DFT results

formula  space group  theory  barrier to sliding [meV/Å²]  barrier to sliding, at the harder gap if there are two [meV/Å²]
Ge2Te3  C2/c  r²SCAN+rVV10  4.30  4.30